Computed values

| Compound | Symmetry | Functional | Remark | Result |
|---|---|---|---|---|
| potassium europium chromium oxide (KEuCr$_{2}$O$_{8}$) | C2/m | r2SCAN | - | ⟨V$_{Bader}$⟩(K) 20.9 Å^3; ⟨V$_{Bader}$⟩(Eu) 15.7 Å^3; ⟨V$_{Bader}$⟩(Cr) 7.3 Å^3; ⟨V$_{Bader}$⟩(O) 18.6 Å^3 |
| 4H-SiC with an a-Tm$_{0.7}$B$_{0.3}$O$_{1.5}$ overlayer | - | dielectric-dependent PBE0 | a learned potential made the glass; 4f levels left out | computed band gap of the dielectric 6.510 eV |
| thallium silver plutonium chloride (TlAgPuCl$_{6}$) | P$\bar{3}$1c | r2SCAN+U | - | Pu spin moment magnitude (with SOC) 3.71 μ_B |
| sodium gold protactinium telluride (NaAuPaTe$_{3}$) | P2$_{1}$/m | r2SCAN+rVV10 | - | magnetization M 0.0 μ_B/atom |
| AgCuIn2Te4 | I-42m | LDA | - | volume 31 A^3/atom |
| Zr$_{8}$Fe$_{3}$Ni intermetallic | P422 | r2SCAN | - | crystallographic density D$_{x}$ 7.101 g/cm^3; average nearest-neighbor distance ⟨d$_{NN}$⟩ 2.688 Å; cell length a 6.274 Å; cell parameter along the c axis 5.681 Å; average distance d$_{avg}$ from Ni to the 10 nearest atoms 2.759 Å; average distance d$_{avg}$ from Fe to the 10 nearest atoms 2.727 Å |
| WRhPt intermetallic | Imm2 | r2SCAN | - | V$_{zz}$ at the W nucleus 3.30 ×10²¹ V/m²; V$_{zz}$ at the Rh nucleus 3.92 ×10²¹ V/m²; (V$_{xx}$ − V$_{yy}$)/V$_{zz}$ at the Rh site 0.91 |
| MgVO3 | Cmcm | TASK | - | magnetization M 0.2 μ_B/atom |